[r2SCAN+rVV10] Na4SnSe4 (space group P-421c): density of states effective mass for electrons = 0.29 m_0, effective conduction band density of states (300 K) = 4e+18 cm^-3, energy separation to the next conduction band = 0.18 eV, hole effective mass = 1.1 m_0, DOS effective mass m*_DOS (holes) = 2.0 m_0, effective valence band density of states (300 K) = 6.9e+19 cm^-3
[HSE06 hybrid DFT] UCd2P2O10 (space group C2/m): atomic volume = 14.5 A^3/atom
[r2SCAN+rVV10] C13H13BrCuN2O2 (space group P-1): mean atoms-in-molecules (AIM) charge on N = -1.33 e, mean atoms-in-molecules (AIM) charge on H = 0.12 e, mean atoms-in-molecules (AIM) charge on Cu = 1.03 e, mean atoms-in-molecules (AIM) charge on C = 0.24 e, mean atoms-in-molecules (AIM) charge on O = -1.19 e, mean atoms-in-molecules (AIM) charge on Br = -0.59 e
[r2SCAN meta-GGA] amorphous W64Ta24Cu12 (remark: a learned potential made the glass): mass density ρm = 17.073 g/cm3, average coordination number = 12.664, average distance between bonded atoms = 2.876 Å, formation energy = 0.346 eV atom⁻¹